Formula, Space group, Method, ΔH_f [eV atom⁻¹]
monoclinic CsLiCd₃O₄, Cm, MACE-MPA-0 (machine-learned potential), -1.31
orthorhombic ordered Ge₀.₅Si₀.₅SbAs, Pnma, DFT (r2SCAN), -0.03
rhombohedral WAg₅, R32, DFT (LDA), 0.55
tetragonal La₆Mg₂CoNi, I4/m, DFT (r2SCAN), -0.06